Q: What does r2SCAN with HSE06 band edges give for an Al-site vacancy in ordered Ga0.125Al0.875N (space group Cm) (Wyckoff site 4b, x = 0.33, y = 0.25, z = 0.17) (remark: further charges may be stable)?
A: The transition level above valence band (-2/-3) is 3.21 eV and the transition level below conduction band (-2/-3) is 2.02 eV.

Q: What does r2SCAN with HSE06 band edges give for a substitutional Si impurity at the Al site in ZnAlON (space group Pmc21)?
A: The transition level above valence band (+1/0) is 3.40 eV and the transition level below conduction band (+1/0) is 0.05 eV.